Calculated properties

TiHfCO (P4/mmm) by r2SCAN (remark: without LO-TO splitting) -> highest optical phonon frequency at Γ 561 cm^-1
LiO3Br (R3m) by PBE (remark: without LO-TO splitting) -> highest optical phonon frequency at Γ 752 cm^-1